DFT results

formula, space group, case, method, remark, result
Sr8InBi5, I-4, -, HSE, -, theoretical energy gap for one spin direction 0.72 eV
Mo2Te3Se, P3m1, -, HSE06+SOC, -, n_i at 600 K 1.6e+16 cm^-3; n_i at 900 K 6.8e+17 cm^-3
ordered zinc-blende SiGe, -, "migration of the Zn interstitial, neutral", CCSD(T) embedded in RPA+, "HSE06's gap at that k-point is only 0.38 eV in one structure, and the RPA is unsure at small gaps; The program warned of gap_may_close; The region's orbitals weren't clearly set apart from the rest in both structures, so the two regions may not be alike; The program warned of embedding_orbital_count_uncertain and gap_may_close", 3D migration barrier 0.94 eV
rhombohedral YZnSbO, R-3m, -, r²SCAN, -, density of states within about 0.2 eV of the Fermi energy 0.040 states/eV per atom
Au8In2Bi, P-1, -, LAK, doubtful: it includes the strain energy of another functional's geometry, ΔH_f 0.00 eV per atom
AgCu9, P4/mmm, -, LDA, doubtful: it includes the strain energy of another functional's geometry, ΔH_f 0.07 eV per atom
tetragonal ReGaSi, P4/nmm, -, r²SCAN, -, static dielectric constant 44.1
Mg4Cu2Ga5, P2/m, -, r²SCAN, -, absorption cross section per unit volume of a small sphere in water from 400 to 700 nm 8.9 μm²/μm³; absorption cross section per unit volume of a small sphere in water from 700 to 1350 nm 1.7 μm²/μm³
zinc-blende BeTe(110)/orthorhombic InS(010) junction, -, -, r²SCAN+rVV10, -, separation work 0.92 J/m²; shortest film–substrate distance 2.02 Å; interfacial dipole -0.98 eV
orthorhombic Lu4Ni13C4, Cmmm, -, r²SCAN, -, ΔH_f -0.34 eV per atom
La5Ir2Zn5, -, "(100) surface slab, around 12 Å in thickness, indices relative to the ordered structure's axes", r²SCAN, -, vacuum work function 2.61 eV
Si0.34375Ge0.65625/Si0.90625Sn0.09375 on Ge(001), -, -, HSE06+SOC, -, barrier height for electrons going from Si0.34375Ge0.65625 to Si0.90625Sn0.09375 -0.397 eV; theoretical energy gap of Si0.34375Ge0.65625 0.737 eV
amorphous SiO2, -, "Ga substitutional on Si (Ga_Si), averaged over sites", HSE, this method missed its lab check; a learned potential made the glass; HSE06 spreads holes too much in silica, ε_vert(0→-1) − E_VBM 3.47 eV; E_CBM − ε_vert(0→-1) 4.02 eV; ε_vert(-1→0) − E_VBM 0.61 eV; E_CBM − ε_vert(-1→0) 6.89 eV; ε_vert(-2→-1) − E_VBM 6.58 eV; E_CBM − ε_vert(-2→-1) 0.92 eV
trigonal CaMg2Sb2(0001)/orthorhombic CaCl2(110) junction, -, -, r²SCAN+rVV10, -, separation work 0.334 J/m²; shortest film–substrate distance 2.52 Å; interfacial dipole -0.230 eV
tetragonal Sc2FePt, P4/mmm, -, r²SCAN, -, shortest Sc–Fe distance 2.80 Å; shortest Sc–Pt distance 2.83 Å
C49-TiSi2 on Cd2SeTe(110), -, -, r²SCAN with HSE06 band edges, this method failed a lab check: a barrier's change between two contacts on one III–V crystal; this method failed a lab check: a barrier's change between two nitrides or other such compounds on Si or Ge, n-type barrier height -0.05 eV; p-type barrier height 1.15 eV
monoclinic Cs2Pb2USe6, C2/m, -, r²SCAN+rVV10, -, hull distance 22 meV/atom; E_coh 3.84 eV per atom; density ρ 5.83 g/cm^3; ΔE_f with SOC -1.091 eV per atom
orthorhombic MgB7, Imma, "neutral vacant Mg site (Va_Mg), Wyckoff position 4e at (0, 0.25, 0.63), Mg-rich limit", r²SCAN, -, change in net magnetic moment 0.0 Bohr magnetons
triclinic Mg2Ga5Al2, P-1, -, r²SCAN, -, unscreened free-electron (Drude) plasma energy 7.94 eV; smallest principal value of unscreened ħω_p 5.90 eV; energy of the lowest-lying plasmon 13.58 eV; Q_LSP (−ε′/ε″) at 633 nm 1.0; opaque-surface solar absorptance α_sol 19 %; visible light transmittance of a 10 nm film 13 %
LiMnCrF6, P-31c, -, r²SCAN+U, -, m_n* parallel to the (001) plane 23 m_0; c-axis electron effective mass 19 m_0
sulvanite-type Cu3VTe4, -, "Mg substitutional on Cu (Mg_Cu), in the growth limit that most favours this defect", r²SCAN+rVV10 with HSE06 band edges, further charges may be stable, ΔE_f(q = +1) with the Fermi energy at the VBM 0.77 eV; ΔE_f(q = 0) with the Fermi energy at the VBM 1.20 eV
hexagonal LaNi2Rh3 (20-21), P6/mmm, NM calculation, r²SCAN, -, surface energy γ 1.94 J/m²
trigonal Ba2Pt, P-3m1, -, r²SCAN+rVV10, -, wavelength of the reflectance dip 420 nm; R at the reflectance dip 16 %
tetragonal Mn2Rh5InB2, P4/mbm, -, r²SCAN, -, mean atomic volume 13.3 A^3/atom
orthorhombic PtGeS, Pca21, -, r²SCAN+SOC, "The undoped crystal's own electrons and holes change the coefficient by 10 μV/K or more up to 10¹⁸ per cm³ at 900 K, and the second set's often at heavier doping and lower temperature too. Those values hang on the gap, and on giving electrons and holes the same relaxation time. r2SCAN usually makes a gap too narrow. HSE06 gives these bands a gap of 1.39 eV", intrinsic a-axis conductivity per unit relaxation time (σ_a/τ) at T = 600 K 0.00035 ×10¹⁸ per Ω m s; intrinsic a-axis conductivity per unit relaxation time (σ_a/τ) at T = 900 K 0.021 ×10¹⁸ per Ω m s; intrinsic σ/τ along b at 600 K 0.00033 ×10¹⁸ per Ω m s; intrinsic σ/τ along b at 900 K 0.020 ×10¹⁸ per Ω m s; relaxation-time-normalized electrical conductivity of the undoped crystal parallel to the c axis at 600 K 0.00039 ×10¹⁸ per Ω m s; relaxation-time-normalized electrical conductivity of the undoped crystal parallel to the c axis at 900 K 0.024 ×10¹⁸ per Ω m s
tetragonal Ca5Cu2Ga, I4/mcm, -, r²SCAN, -, transition temperature T_c calculated with μ* set to 0.10 0.00 K; transition temperature T_c calculated with μ* set to 0.16 0.00 K
MgVSn4, I4/mcm, -, r²SCAN, -, log-log slope of magnetic moment versus volume 0.57; bulk modulus B 63.0 GPa
tetragonal TiNb4C4, I4/m, -, r²SCAN, -, shear modulus μ 153 GPa; Young's modulus (Y) 376 GPa
CrNiAl2, P4/mmm, -, r²SCAN, -, unscreened free-electron (Drude) plasma energy 3.26 eV; smallest principal value of unscreened ħω_p 3.04 eV; energy of the lowest-lying plasmon 18.50 eV; opaque-surface solar absorptance α_sol 49 %; visible light transmittance of a 10 nm film 21 %; hyperbolic window width 0.00 eV
ErCoGe, Pnma, -, r²SCAN, 4f moments left out, log-log slope of magnetic moment versus volume 2.70; bulk modulus B 100 GPa
InBi on GaP(110), -, -, r²SCAN with HSE06 band edges, this method failed its lab check, n-type barrier height 1.47 eV; p-type barrier height 0.77 eV
rhombohedral HgCd2S2Se, R3m, -, r²SCAN, -, ΔH_f -0.59 eV per atom